trigonal Pd2AuTe6 in P-31m, no. 162 by PET-OMAD-S (machine-learned potential) -> volume of the conventional unit cell (9 atoms) 218.6 Å³, volume per atom 24.29 Å³
monoclinic BaSrZrO4 in C2/m, no. 12 by DFT (r2SCAN) -> volume of the conventional unit cell 909.4 Å³, number of formula units Z 8
monoclinic Ta2NbVS10 in Pm, no. 6 by r2SCAN+D3(BJ)+SOC -> volume of the conventional unit cell 376.7 Å³, number of formula units Z 1, volume per atom 26.91 Å³
Ga3AsSb2 in P3m1 by DFT (PBE) -> volume of the conventional unit cell (Z = 1) 167.6 Å³, volume per atom 27.93 Å³
trigonal TaSi3C4 in P3m1, no. 156 by DFT (PBEsol) -> volume of the conventional unit cell (16 atoms) 180.3 Å³, volume per atom 11.27 Å³
orthorhombic Au2AgCu in Cmmm, no. 65 by DFT (PBEsol) -> volume of the conventional unit cell (8 atoms) 124.8 Å³, volume per atom 15.60 Å³
rhombohedral Ni3Bi2S2 in R-3m, no. 166 by DFT (r2SCAN) -> volume of the conventional unit cell (hexagonal axes, Z = 3) 377.8 Å³
monoclinic Sr3STe2 in C2/m, no. 12 by DFT (PBEsol) -> volume of the conventional unit cell (12 atoms) 391.7 Å³
rock salt CdS in Fm-3m, no. 225 by DFT (PBEsol) -> volume of the conventional unit cell (8 atoms) 157.9 Å³
rhombohedral Li2TaNbO6 in R-3, no. 148 by r2SCAN+D3(BJ)-ATM -> volume of the conventional unit cell (hexagonal axes) 315.2 Å³, number of formula units Z 3, volume per atom 10.51 Å³
SrAuZn2Si in I4mm by DFT (r2SCAN) -> volume of the conventional unit cell (Z = 2) 198.7 Å³
tetragonal NbWPd8 in P4/m, no. 83 by SCAN -> volume of the conventional unit cell 148.8 Å³, number of atoms in the cell 10, volume per atom 14.88 Å³
tetragonal TiNiAl2 in P4/mmm, no. 123 by MS-PBEl -> volume of the conventional unit cell (4 atoms) 56.08 Å³
monoclinic CdGa4As4S in Cm, no. 8 by r2SCANh -> volume of the conventional unit cell 461.4 Å³, number of formula units Z 2
tetragonal Ta3NbC4 in I4/mmm, no. 139 by rev-vdW-DF2 -> volume of the conventional unit cell 179.0 Å³, number of atoms in the cell 16, volume per atom 11.19 Å³
rhombohedral Cs2Tl5Br7 in R-3m, no. 166 by r2SCAN+rVV10 -> volume of the conventional unit cell (hexagonal axes, Z = 3) 1395 Å³, volume per atom 33.22 Å³